Au1 S2 Sc1 (No. 166); an optimally tuned hybrid (PBE-based, with a spin-orbit correction); computed E_g,dir − E_g,fund (OT hybrid functional) 1.03 eV